Simulation summary

## RbCu2(CN)3·H2O (P21/c)
r2SCAN + SOC results
valence-band spin-splitting energy: 0.00 meV
valence-band spin-splitting strength α$_v$: 0.00 eV Å
SOC-induced conduction-band spin splitting: 0.00 meV
CB spin-splitting coefficient α: 0.00 eV Å

## Sr$_2$CoZrO$_6$ (Fm$\bar{3}$m)
HSE06 results
maximum absolute local magnetic moment on Co (atomic-sphere integration): 0.98 μB

## Cd$_2$ZnTe$_3$ (Cc), (010)-oriented surface, terminated by CdZnTe$_2$ over Te, from the bulk band edges
r2SCAN+rVV10 results
surface EA: 4.1 eV

## Ir$_4$AgCu (Amm2)
r2SCAN+SOC results
cell volume per atom: 14 Å³ per atom